Calculated properties

Na9Li4Fe3Zr3Ti5O27 (space group P1) by HSE06 => computed minimum direct band gap 3.85 eV
tetragonal RuAl2 (space group I4/mmm, tetragonal), +1% uniaxial deformation along [001], cell otherwise fixed by PBEsol => E_strain 1.116 meV/atom, σ (uniaxial, tension positive) 2.725 GPa
orthorhombic Pb2BiIrO8 (space group Cmmm, orthorhombic) by r2SCAN => heat of formation -1.0 eV/atom
monoclinic PdPt2In2 (space group C2/c, monoclinic) by r2SCAN => Pd 4d orbital occupancy per atom 9.4, Pd 4d-band center vs. EF (occupied states) -2.89 eV, Pt 5d orbital occupancy per atom 9.1, Pt 5d-band center vs. EF (occupied states) -3.10 eV, In 5s orbital occupancy per atom 1.0, In 5s-band center vs. EF (occupied states) -6.61 eV
tetragonal Mn2RhPt9 (space group P4/mmm, tetragonal) by r2SCAN => logarithmic derivative of the magnetic moment with respect to volume 0.58, bulk modulus of elasticity 237 GPa
cubic ordered GaAs0.25P0.75 (space group P-43m, cubic) by r2SCAN => electric field gradient asymmetry η at the phosphorus nucleus 0.00
cubic YbPd2 (space group Fd-3m, cubic) by v2-sregTM => electronic density of states near the Fermi level (within about 0.2 eV) 0.611 states/eV per atom
CuInTe2(001) (I-42d) with a CuMnAs(001) (P4/nmm) overlayer by r²SCAN+rVV10 with HSE06 band edges (remark: this method failed a lab check: a barrier's change between two metals on one substrate) => n-type Schottky barrier height 0.629 eV, p-type Schottky barrier height 0.202 eV
tetragonal Ta8N (space group P4_2/mnm, tetragonal) by r2SCAN => elastic modulus c11 350 GPa, elastic modulus c12 142 GPa, elastic modulus c13 180 GPa, elastic modulus c33 320 GPa, elastic modulus c44 89.3 GPa, elastic modulus c66 64.5 GPa
Ba3Gd4O9 (space group R3) by r²SCAN shifted to the HSE06 gap => long-wavelength refractive index 1.96, electronic dielectric constant 3.84, real refractive index (589 nm) 2.00, Δn (long-wavelength limit) 0.013, refractive-index anisotropy at 589 nm 0.016, Abbe number 35
ZrN(100) (Fm-3m) on top of RuAl(100) (Pm-3m) by r²SCAN+rVV10 => work of separation 4.20 J/m^2, minimum atom–atom distance between film and substrate 2.20 angstrom, Φ(ZrN) − Φ(RuAl) -2.19 eV
rock-salt CsCl by r²SCAN+rVV10 => shear modulus G 6.3 GPa, Young modulus 16.7 GPa, Poisson's ratio 0.33, crystal density 3.37 g/cm³, bulk modulus of elasticity 16.2 GPa, universal anisotropy 6.3 [experiment: density = 3.23 g/cm³ (halite type, high-temperature phase); CsCl (CsCl structure, Pm-3m): shear modulus = 9.91 GPa (polycrystal, 298 K, Voigt-Reuss-Hill average of single-crystal constants, from single-crystal elastic constants), Young's modulus = 25.17 GPa (polycrystal, 298 K, Voigt-Reuss-Hill average of single-crystal constants, from single-crystal elastic constants); CsCl (CsCl type, Pm-3m): Poisson's ratio = 0.266 (298 K, Hill average from single-crystal constants, ultrasonic pulse); CsCl (phase not stated): bulk modulus = 18.2 GPa (298 K, adiabatic, from single-crystal elastic constants, ultrasonic)]